Calculated properties

compound	space group	method	result
Cs<sub>3</sub>HIBr	P2<sub>1</sub>/m	r2SCAN+rVV10	absolute value of the nuclear quadrupole coupling constant of iodine 24.6 MHz; highest I NQR frequency 6.61 MHz; V<sub>zz</sub>(Br) -0.97 ×10²¹ V/m²; bromine electric field gradient (EFG) asymmetry parameter 0.66; absolute value of the nuclear quadrupole coupling constant of bromine 7.27 MHz; highest Br NQR frequency 3.89 MHz
SC16 GaAs	-	DFT-r2SCAN	absolute value of the nuclear quadrupole coupling constant of arsenic 56.5 MHz; highest As NQR frequency 28.2 MHz
RhTeCl	C2/m	r2SCAN+rVV10	absolute value of the nuclear quadrupole coupling constant of chlorine 8.12 MHz; highest Cl NQR frequency 4.30 MHz
NiBiTe	P3m1	r2SCAN+rVV10	absolute value of the nuclear quadrupole coupling constant of nickel 2.71 MHz; highest Ni NQR frequency 1.36 MHz; V<sub>zz</sub>(Te) 9.47 ×10²¹ V/m²; tellurium electric field gradient (EFG) asymmetry parameter 0.00
PaGaRbCl<sub>6</sub>	P-31c	r2SCAN+rVV10	absolute value of the nuclear quadrupole coupling constant of gallium 5.96 MHz; highest Ga NQR frequency 2.98 MHz; V<sub>zz</sub>(Cl) 4.26 ×10²¹ V/m²; chlorine electric field gradient (EFG) asymmetry parameter 0.56; absolute value of the nuclear quadrupole coupling constant of chlorine 8.41 MHz; highest Cl NQR frequency 4.42 MHz
CuAlO<sub>5</sub>As	P2<sub>1</sub>/c	DFT-r2SCAN	absolute value of the nuclear quadrupole coupling constant of aluminum 3.85 MHz; highest Al NQR frequency 1.06 MHz; V<sub>zz</sub>(As) -4.25 ×10²¹ V/m²; arsenic electric field gradient (EFG) asymmetry parameter 0.91; absolute value of the nuclear quadrupole coupling constant of arsenic 31.9 MHz; highest As NQR frequency 18.0 MHz
Bi<sub>2</sub>TlLiCs<sub>2</sub>	Ibam	r2SCAN+rVV10	absolute value of the nuclear quadrupole coupling constant of bismuth 645 MHz; highest Bi NQR frequency 107 MHz
InRhY<sub>2</sub>	P4/mmm	DFT-r2SCAN	absolute value of the nuclear quadrupole coupling constant of indium 151 MHz; highest In NQR frequency 25.2 MHz